Simulation summary

PET-OMat-S (machine-learned potential) predicts that SrNi2Ge [R-3m] has a cell volume V (hexagonal axes, Z = 3) of 232.7 Å³ and a volume per atom of 19.39 Å³.

optB86b-vdW gives quaternary Heusler CrFeCoGa (remark: doubtful) a volume of the conventional unit cell (16 atoms) of 187.4 Å³.

MACE-MPA-0 (machine-learned potential) predicts that W2Ta2GeSi7 [Pm] has a unit cell volume of 169.6 Å³ and a number of formula units Z of 1.

r²SCAN+rVV10 gives α-Hg [R-3m] a cell volume V (hexagonal axes, 3 atoms) of 74.73 Å³.

GGA-PBEsol predicts that NaTbTl4Pb2 [I4/mmm] has a unit-cell volume (16 atoms) of 429.3 Å³.

r²SCAN predicts that VAuGa [P21/m] has a unit-cell volume (Z = 2) of 94.08 Å³.

PBE+D3 predicts that Mg3Sb2 [Pn-3m] has a volume of the unit cell of 286.5 Å³ and a number of atoms in the cell of 10.

r²SCAN predicts that GaAlP2 [P3m1] has a unit cell volume (4 atoms) of 81.70 Å³ and a volume per atom of 20.43 Å³.

GGA-PBEsol predicts that TaNbAsP [Imm2] has a cell volume (8 atoms) of 130.5 Å³.

GGA-PBEsol predicts that antiperovskite Ca3PbO has a unit cell volume (Z = 1) of 110.5 Å³ and a volume per atom of 22.11 Å³.

r²SCAN gives ScS [P63/mmc] a volume of the conventional unit cell of 142.0 Å³ and a number of atoms in the cell of 8.

MACE-MPA-0 (machine-learned potential) predicts that BaSr2PbO [P4/mmm] has a cell volume V of 150.7 Å³ and a number of atoms in the cell of 5.

r²SCAN gives NiSi2 [Fm-3m] a unit cell volume (Z = 4) of 156.0 Å³ and a volume per atom of 13.00 Å³.

r²SCAN+rVV10 predicts that Ca2ScSbO6 [P21/c] has a cell volume (Z = 2) of 241.4 Å³ and a volume per atom of 12.07 Å³.

r²SCAN predicts that Ti6Sn5 [P63/mmc] has a volume of the unit cell of 423.7 Å³ and a number of formula units Z of 2.

GGA-PBE gives rock-salt SrSe a unit-cell volume (8 atoms) of 251.4 Å³ and a volume per atom of 31.43 Å³.

r²SCAN predicts that BiSbO4 [Cmmm] has a cell volume V (12 atoms) of 171.2 Å³ and a volume per atom of 14.27 Å³.

MACE-MPA-0 (machine-learned potential) predicts that BaPtBiO6 [P312] has a volume of the conventional unit cell of 155.5 Å³ and a number of atoms in the cell of 9.

GGA-PBEsol gives InCu3O2 [R-3m] a cell volume (hexagonal axes) of 277.0 Å³, a number of atoms in the cell of 18 and a volume per atom of 15.39 Å³.

r²SCAN predicts that NaCa5MgNi3O12 [C2] has a unit cell volume (Z = 2) of 490.2 Å³.

DFT-LDA predicts that VMoC2 [P4/mmm] has a unit-cell volume (4 atoms) of 37.52 Å³ and a volume per atom of 9.381 Å³.

GGA-PBEsol predicts that BeCu2S2 [I4/mmm] has a volume of the unit cell (Z = 2) of 140.0 Å³ and a volume per atom of 14.00 Å³.

r²SCAN gives NiTh4N4 [P4/nmm] a unit cell volume (18 atoms) of 301.9 Å³.

PET-OMAD-S (machine-learned potential) predicts that CaAu2Se2 [P-3m1] has a unit cell volume (5 atoms) of 118.2 Å³ and a volume per atom of 23.63 Å³.